{"formula": "SrCaAl4O8", "sg": "#6", "xc": "MS1", "E_form [eV per atom]": -3.16}
{"formula": "Mn12O7F17", "sg": "#1", "xc": "r²SCAN+U", "E_form [eV per atom]": -2.57}
{"formula": "Ca2Rh4ZnAs3", "sg": "#115", "xc": "r2SCAN", "E_form [eV per atom]": -0.83}
{"formula": "Hf2InN", "sg": "#166", "xc": "PBEsol", "E_form [eV per atom]": -1.15}
{"formula": "Ni3Fe", "sg": "#139", "xc": "PET-OMat-S (machine-learned potential)", "E_form [eV per atom]": -0.07}
{"formula": "Cs2HgSn3S8", "sg": "#19", "xc": "vdW-DF-cx", "E_form [eV per atom]": -0.65}
{"formula": "Sc2AsP", "sg": "#166", "xc": "r2SCAN", "E_form [eV per atom]": -1.64}
{"formula": "K5BrI4", "sg": "#139", "xc": "mBEEF", "remark": "doubtful: it includes the strain energy of another functional's geometry", "E_form [eV per atom]": -1.84}
{"formula": "Pd6SiC2", "sg": "#174", "xc": "MS-B86bl", "E_form [eV per atom]": 0.21}
{"formula": "BaGeS2", "sg": "Pm", "xc": "PET-MAD-S 1.6 (machine-learned potential)", "E_form [eV per atom]": -1.41}
{"formula": "C5H6N2S", "sg": "C2/c", "xc": "r²SCAN+rVV10", "E_form [eV per atom]": -0.07}
{"formula": "Hf2VS4Te2", "sg": "C2/m", "xc": "PET-OMat-S (machine-learned potential)", "remark": "doubtful: it includes the strain energy of another functional's geometry", "E_form [eV per atom]": -1.06}
{"formula": "SrCa2Co3N3", "sg": "#47", "xc": "r2SCAN", "E_form [eV per atom]": -0.67}
{"formula": "MgHfPtZn", "sg": "#111", "xc": "r2SCAN", "E_form [eV per atom]": -0.65}
{"formula": "ZnC4O4·2H2O", "sg": "C2/c", "xc": "r²SCAN+rVV10", "E_form [eV per atom]": -0.88}
{"formula": "BaCe3S6", "sg": "#11", "xc": "r²SCAN+rVV10", "E_form [eV per atom]": -2.34}
{"formula": "RbNaTe5", "sg": "Cm", "xc": "r2SCAN", "E_form [eV per atom]": -0.54}
{"formula": "RbAcSeS", "sg": "R3m", "xc": "r²SCAN+rVV10", "E_form [eV per atom]": -2.10}
{"formula": "Hg3ReF6", "sg": "#12", "xc": "r²SCAN+rVV10", "E_form [eV per atom]": -1.73}
{"formula": "TlCuSnCl6", "sg": "P-31c", "xc": "r²SCAN+rVV10", "E_form [eV per atom]": -1.07}
{"formula": "KLa2TaS4O2", "sg": "P-1", "xc": "MACE-MPA-0 (machine-learned potential)", "E_form [eV per atom]": -2.19}
{"formula": "CaO4", "sg": "#10", "xc": "SCAN+rVV10", "E_form [eV per atom]": -1.12}
{"formula": "Y2Cu3GaAl4", "sg": "#115", "xc": "r2SCAN", "E_form [eV per atom]": -0.49}
{"formula": "LuKO2", "sg": "R-3m", "xc": "SevenNet-l3i5 (machine-learned potential)", "E_form [eV per atom]": -2.61}
{"formula": "La3Ni4", "sg": "Immm", "xc": "r2SCAN", "E_form [eV per atom]": -0.26}
{"formula": "LaY2Pd2AgIn3", "sg": "#38", "xc": "r2SCAN", "E_form [eV per atom]": -0.76}
{"formula": "Cs2CaMgSb2", "sg": "#115", "xc": "r²SCAN+rVV10", "E_form [eV per atom]": -0.89}
{"formula": "CaNi(CO3)2", "sg": "#148", "xc": "r²SCAN+U", "E_form [eV per atom]": -2.01}
{"formula": "YW4B", "sg": "#63", "xc": "r2SCAN", "E_form [eV per atom]": 0.01}
{"formula": "Ba2SrCaSe2S2", "sg": "#10", "xc": "PET-MAD-S 1.6 (machine-learned potential)", "E_form [eV per atom]": -2.40}
{"formula": "LiGdW2O8", "sg": "#2", "xc": "r2SCAN", "E_form [eV per atom]": -2.72}
{"formula": "SrCaCu2", "sg": "#160", "xc": "r²SCAN+rVV10", "E_form [eV per atom]": -0.06}